Computed values

r2SCAN gives ScFe4B (P6/mmm) a volume of the unit cell of 148.2 Å³, a number of atoms in the cell of 12 and a volume per atom of 12.35 Å³.

PBEsol predicts that tetragonal Rb2H2S (I4/mmm) has a volume of the unit cell of 225.6 Å³ and a number of formula units Z of 2.

r2SCAN predicts that monoclinic Cu2HgTiSSe3 (Cm) has a volume of the unit cell (16 atoms) of 360.5 Å³ and a volume per atom of 22.53 Å³.

GFN1-xTB (tight binding) gives monoclinic WSSe (Cm) (remark: doubtful: it relaxed to a cell whose proportions differ from the given one's by over 8%) a volume of the unit cell of 319.0 Å³, a number of atoms in the cell of 18 and a volume per atom of 17.72 Å³.